Calculated properties

Task: estimate the r2SCAN with HSE06 band edges result for the point defect Na_i in monoclinic sodium zinc phosphate in No. 14 (remark: further charges may be stable).
Answer: emission width at 300 K (hole capture at charge 0) 0.90 eV